Calculated properties

compound & symmetry & theory & result \\
\hline
GeSe$_2$ & Fdd2 & DFT (PBEsol) & unit-cell volume 2066 Å³; number of atoms in the cell 72; volume per atom 28.70 Å³ \\
cubic perovskite CsAuBr3 & - & r²SCAN+rVV10 & unit-cell volume (Z = 1) 154.2 Å³ \\
Y$_2$ZrC$_2$ & P$\bar{3}$m1 & DFT (r2SCAN) & unit-cell volume 93.65 Å³; number of atoms in the cell 5 \\
CuAgV2O6 & R3 & PBEsol+U & unit-cell volume (hexagonal axes) 327.5 Å³; number of formula units Z 3 \\
Ti3MoCu2 & P-3m1 & DFT (PBEsol) & unit-cell volume 86.24 Å³; number of atoms in the cell 6 \\
Pb$_4$P$_5$N$_3$ & R3 & DFT (r2SCAN) & unit-cell volume (hexagonal axes, Z = 3) 781.8 Å³ \\
ZrAuGa & P6$_3$mc & DFT (r2SCAN) & unit-cell volume (6 atoms) 111.5 Å³; volume per atom 18.58 Å³ \\
Cr2(SO4)3 & R-3 & r²SCAN+U & unit-cell volume (hexagonal axes, 102 atoms) 1268 Å³ \\
MgAgCu & Imma & PET-MAD-S 1.6 (machine-learned potential) & unit-cell volume 198.5 Å³; number of atoms in the cell 12; volume per atom 16.55 Å³ \\
AuGaSe$_2$ & P3m1 & MACE-MPA-0 (machine-learned potential) & unit-cell volume (Z = 1) 105.4 Å³ \\
In$_2$GaAs$_3$ & I$\bar{4}$m2 & revTPSS & unit-cell volume 319.8 Å³; number of formula units Z 2 \\
Bi$_3$SbTe$_6$ & P2$_1$/m & r²SCAN+rVV10 & unit-cell volume 711.8 Å³; number of formula units Z 2; volume per atom 35.59 Å³ \\
GeHf$_2$N$_4$ & P2$_1$/m & DFT (PBEsol) & unit-cell volume (Z = 2) 202.6 Å³ \\
ZrSnH$_2$ & Pmm2 & DFT (PBE) & unit-cell volume 183.3 Å³; number of formula units Z 3 \\
Sc$_{11}$Te$_{12}$Se$_6$ & C2/m & r²SCAN+rVV10 & unit-cell volume (58 atoms) 1632 Å³ \\
Sr$_3$ZrTi$_2$O$_9$ & C2/m & DFT (r2SCAN) & unit-cell volume (60 atoms) 755.4 Å³ \\
ordered Ge$_{0.5}$Si$_{0.5}$O$_2$ & C2 & PET-MAD-S 1.6 (machine-learned potential) & unit-cell volume 370.0 Å³; number of atoms in the cell 24; volume per atom 15.42 Å³ \\
LuFe$_2$CoC & P4/mmm & SevenNet-l3i5 (machine-learned potential) & unit-cell volume 58.83 Å³; number of formula units Z 1 \\
LaNbSi & P4/nmm & DFT (r2SCAN) & unit-cell volume 140.5 Å³; number of atoms in the cell 6 \\
BaSn$_4$Te$_5$ & R$\bar{3}$m & r²SCAN+rVV10 & unit-cell volume (hexagonal axes, 30 atoms) 1021 Å³; volume per atom 34.02 Å³ \\
CuNa$_{4}$TeO$_{6}$ & C2/m & DFT (r2SCAN) & unit-cell volume 284.9 Å³; number of formula units Z 2 \\
Sc4Ni2GaGe4 & C2/m & DFT (PBEsol) & unit-cell volume (Z = 2) 359.6 Å³; volume per atom 16.35 Å³ \\
VCoSi & F$\bar{4}$3m & PW91 & unit-cell volume (12 atoms) 159.8 Å³ \\
Zn8SbO9F3 & Imm2 & hybrid DFT (HSE06) & unit-cell volume 961.0 Å³; number of atoms in the cell 84 \\